Calculations on AcAlMoO6 [P312] with r²SCAN shifted to the HSE06 gap yield a n∞ of 2.11, a high-frequency relative permittivity of 4.46, a RI at 589 nm of 2.19, a Δn(λ → ∞) of 0.007, an optical birefringence at 589 nm of 0.002 and an Abbe value of 19.
With r²SCAN with spin–orbit coupling, we obtain for Na3B5O8S [P21/c] a hole-band spin splitting of 0.00 meV, a VB spin-splitting coefficient α of 0.00 eV Å, a spin-orbit-induced spin splitting in the conduction band of 0.00 meV and a spin-splitting coefficient α for conduction electrons of 0.00 eV Å.